orthorhombic CsPdCl3 (#72), temperature: 300; Boltzmann equation in r2SCAN+rVV10; mean relative phonon linewidth at 300 K (dispersion-corrected r2SCAN): 11.1 %
monoclinic KV2S4 (#10); r2SCAN+rVV10; theoretical density: 2.91 g/cm³; E_coh per atom: 4.54 eV atom⁻¹; density of states at the Fermi energy: 0.455 per eV per atom
trigonal ZrSi5C6 (#156); PET-OMAD-S (machine-learned potential); softest optical mode frequency at q = 0 (negative if unstable): 31.36 cm^-1
Be2CrF6 (I4/m); r2SCAN+U; V/N: 14.4 Å^3/atom
PbBi2Po2Te2 (R-3m); hybrid DFT (HSE06); computed lowest direct bandgap: 0.44 eV
YTi3N4 (Pm-3m); PET-OMAD-S (machine-learned potential); compression modulus: 246 GPa
triclinic Hf3H2F10 (#2); DFT (r2SCAN); ε(0): 11.7
orthorhombic LiFe2O2(PO4) (#21); r2SCAN+U; net spin moment: 0.00 Bohr magnetons per atom
delafossite AgInO2 (#166), under 20 GPa; DFT-PBEsol; softest optical mode frequency at q = 0 (negative if unstable): 69.28 cm^-1
trigonal InB2N2P (#156); DFT-PBE; directionally averaged hole effective mass (harmonic mean): 0.289 m_0
AlB2-type ZrB2 (#191); DFT-PBEsol; unit-cell edge length a: 3.154 Å; lattice constant c: 3.508 Å; theoretical density: 6.198 g/cm³; mean nearest-neighbour (NN) spacing: 2.057 Å; average distance d_avg from Zr to the 12 nearest atoms: 2.529 Å; vs observed: a = 3.167, c = 3.529 Å, density = 6.11 g/cm³
tetragonal RbCoS2 (#119); DFT (r2SCAN); net spin moment: 0.00 Bohr magnetons per atom